| Crystal | Symmetry | Method | Remark | Result |
|---|---|---|---|---|
| body-centered tetragonal In(101) on top of WC-type ZrTe(112̄0) | - | r2SCAN+rVV10 | - | work of separation 1.28 J/m²; shortest distance across 2.99 Å; contact potential 0.273 eV |
| Sc2Ni4Pd2B | P4/mmm | DFT (r2SCAN) | - | states at the Fermi level per eV per atom of its element (Sc 3d) 0.25; states at the Fermi level per eV per atom of its element (Ni 3d) 0.64; states at the Fermi level per eV per atom of its element (Pd 4d) 0.17; states at the Fermi level per eV per atom of its element (B 2p) 0.60 |
| Ir₁₂Y₂P₇ | P3̄, trigonal | DFT (r2SCAN) | metallic, and in good metals electrons carry most of the heat | bulk over shear modulus 3.85; longitudinal sound speed 4.71 km/s; transverse sound speed 2.07 km/s; mean sound speed 2.34 km/s; Debye temperature 284 K; minimum lattice thermal conductivity 0.82 W/(m K) |
| Hf₂As | Pnma, orthorhombic | DFT (r2SCAN) | - | mean interband ε2 from 800 to 2500 nm 28 |
| Sr₂OSe | P4/nmm, tetragonal | hybrid DFT (HSE06) | - | computed smallest direct gap 3.472 eV |
| Fe4Ni | I4/m | DFT (r2SCAN) | - | elastic constant (C16) 35.9 GPa |
| Rh₃MoV | C2/c, monoclinic | DFT (r2SCAN) | - | states at the Fermi level 0.94 per eV per atom |
| AgZrHf₂ | P4/mmm, tetragonal | DFT (r2SCAN) | - | permittivity at 633 nm (ε1) -5.6; permittivity at 633 nm (ε2) 27 |
| AgTaP₂O₈ | C2/m, monoclinic | DFT (r2SCAN) | - | field gradient Vzz (P) -4.74 ×10²¹ V/m²; field gradient's asymmetry (P) 0.30 |
| Pb₂OF₂ | P4₂/nmc, tetragonal | DFT (r2SCAN) | - | highest phonon frequency 495 cm-1; highest longitudinal phonon frequency at gamma 494 cm-1; mean phonon frequency 178 cm-1; Debye temperature of the mean phonon frequency 342 K; widest phonon gap 0 cm-1; zero point energy 33.2 meV/atom |
| ScFeF₆ | R3̄, rhombohedral | r2SCAN+U | - | field gradient Vzz (F) 8.54 ×10²¹ V/m²; field gradient's asymmetry (F) 0.11 |
| Y3MgIn | Cmcm | DFT (r2SCAN) | - | mean Bader basin volume (Y) 23.3 Å³; mean Bader basin volume (Mg) 24.4 Å³; mean Bader basin volume (In) 44.3 Å³ |